Computed values

Task: estimate the DD-RSH-CAM result for Li on Sr's site in Sr3Ge2B6O16 (P-1) (site 1a at 0 0 0) (remark: further charges may be stable).
Answer: acceptor ionization energy (0/-1) 2.75 eV and (0/-1) charge transition level below the CBM 6.20 eV

Q: What does r2SCAN give for arsenic on the silicon site in amorphous Si0.4286N0.5714 (mean value for the sites sampled) (remark: the same calculation in HSE06 failed its lab check in oxides; a learned potential made the glass)?
A: The (+1/0) charge transition level above the VBM is 1.61 eV, the acceptor ionization energy (0/-1) is 1.23 eV and the (+1/-1) charge transition level above the VBM is 1.42 eV.